Calculated properties

DFT-PBEsol run on W₂RuAg (P4/mmm, no. 123) finished: unit cell volume = 60.15 Å³, number of atoms in the cell = 4
mBEEF run on B2Al2P3Sb (R3m) finished: cell volume (hexagonal axes) = 393.2 Å³, number of atoms in the cell = 24
r2SCAN+rVV10 run on Cs2AuSbCl6 (Fm-3m) finished: unit cell volume = 1193 Å³, number of formula units Z = 4
AM05 run on Pt4Pd3Al (I4/mmm) finished: cell volume V = 231.4 Å³, number of formula units Z = 2
PBE+D3(BJ) run on beta-silicon nitride finished: volume of the conventional unit cell = 147.4 Å³, number of formula units Z = 2
DFT-HSE06 run on germanium dioxide (I4/m, no. 87) finished: cell volume V (24 atoms) = 271.4 Å³
DFT-r2SCAN run on strontium yttrium oxide (Fd-3m, no. 227) finished: cell volume = 935.3 Å³, number of atoms in the cell = 56
r2SCAN+rVV10 run on K₃IrCl₆ (P2₁/c, no. 14) finished: unit cell volume (Z = 4) = 1028 Å³
r2SCAN+rVV10 run on NaAlTe2 (I4/mcm) finished: unit cell volume (16 atoms) = 458.7 Å³, volume per atom = 28.67 Å³
DFT (LDA) run on Ti4B2SnPb (P2/m) finished: unit cell volume = 123.8 Å³, number of atoms in the cell = 8, volume per atom = 15.47 Å³
DFT-PBE run on Au2AlGa3 (Pn-3m) finished: unit cell volume = 235.0 Å³, number of formula units Z = 2
r2SCAN+rVV10 run on Li₂AgPbCl₆ (C2/c, no. 15) finished: volume of the unit cell (Z = 4) = 921.2 Å³